Crystal, Space group, Method, Result
CoGa, "P2₁, monoclinic", DFT (r2SCAN), max. atomic-sphere spin moment m_s 1.29 Bohr magnetons; relative energy of the lowest-lying non-altermagnetic spin structure (lowest altermagnet taken as zero) -43 meV per magnetic atom
Tl₃La₂NpSe₆, "C2/m, monoclinic", r2SCAN+rVV10, max. atomic-sphere spin moment m_s 3.71 Bohr magnetons
CsGdHgSe₃, "Cmcm, orthorhombic", r2SCAN+rVV10, max. atomic-sphere spin moment m_s 6.99 Bohr magnetons; relative energy of the lowest-lying non-altermagnetic spin structure (lowest altermagnet taken as zero) -1.1 meV per magnetic atom
RbKCuF₄, "Cmcm, orthorhombic", r2SCAN+U, max. atomic-sphere spin moment m_s 0.80 Bohr magnetons